Simulation summary

1. SnGe3Se4 [P3m1]: r2SCAN+rVV10 (remark: doubtful: it relaxed to a cell whose proportions differ from the given one's by over 8%) formation energy -0.2 eV per atom
2. CdBa$_{2}$B$_{2}$O$_{6}$ [C2/m, monoclinic]: MACE-MPA-0 (machine-learned potential) formation energy -2.6 eV per atom
3. Rb2GeSeTe [P21/m]: optB88-vdW (remark: doubtful: it includes the strain energy of another functional's geometry) formation energy -0.8 eV per atom
4. ScYCa$_{4}$N$_{4}$ [R3m, rhombohedral]: r2SCAN formation energy -1.2 eV per atom
5. Al$_{2}$In$_{6}$Sb$_{3}$P$_{3}$As$_{2}$ [Cm, monoclinic]: LDA (remark: doubtful: it includes the strain energy of another functional's geometry) formation energy -0.2 eV per atom
6. BNH [P2$_{1}$/c, monoclinic]: r2SCAN+rVV10 formation energy -0.8 eV per atom
7. Mg$_{2}$SiGe$_{2}$ [R3m, rhombohedral]: r2SCAN formation energy 0.3 eV per atom
8. Si$_{3}$B$_{3}$P$_{3}$H$_{16}$ [I2$_{1}$2$_{1}$2$_{1}$, orthorhombic]: r2SCAN formation energy -0.1 eV per atom
9. VTa$_{2}$C$_{3}$ [P4/mmm, tetragonal]: OFR2 (remark: doubtful: it includes the strain energy of another functional's geometry) formation energy -0.6 eV per atom
10. Sn$_{2}$AgNi$_{2}$ [P3m1, trigonal]: r2SCAN formation energy -0.1 eV per atom
11. La8Ir5Pd [I-4]: r2SCAN formation energy -0.8 eV per atom
12. KAg2SbS4 [I-42m]: r2SCAN formation energy -0.5 eV per atom
13. Ir$_{2}$V$_{5}$Nb [P-4m2, tetragonal]: r2SCAN formation energy -0.5 eV per atom
14. HgPb2I4 [C2/m]: r2SCAN formation energy -0.7 eV per atom
15. Ag3IrI2Cl6 [C2/m]: r2SCAN+rVV10 formation energy -0.6 eV per atom
16. W2AlGaS8 [Cm]: r2SCAN formation energy -0.7 eV per atom
17. C4H4Br2O4 [P21/c]: r2SCAN+rVV10 formation energy -0.6 eV per atom
18. Pt$_{2}$TiSc [P-1, triclinic]: r2SCAN formation energy -1.2 eV per atom
19. InPt$_{4}$Y$_{2}$Si$_{3}$ [P-4m2, tetragonal]: r2SCAN formation energy -1.1 eV per atom
20. Hg0.114Zn0.886Se [F-43m], random alloy: r2SCAN+rVV10 formation energy -0.8 eV per atom
21. Zn$_{5}$AgBa$_{2}$ [Cmcm, orthorhombic]: r2SCAN formation energy -0.2 eV per atom
22. PuAgBaSe$_{3}$ [Cmcm, orthorhombic]: r2SCAN+rVV10 formation energy -1.7 eV per atom
23. AgLiTe [Cmme, orthorhombic]: HSE06 formation energy -0.6 eV per atom
24. K4ScPu3O12 [Im-3m]: r2SCAN formation energy -2.7 eV per atom